[r2SCAN] Sr3Pd2As4 in C2/m: imaginary part of the interband dielectric function at 3 eV = 9.7, imaginary part of the interband dielectric function at 5 eV = 5.6
[r2SCAN] TiPdAu4 in C2/m: imaginary part of the interband dielectric function at 3 eV = 14, imaginary part of the interband dielectric function at 5 eV = 8.6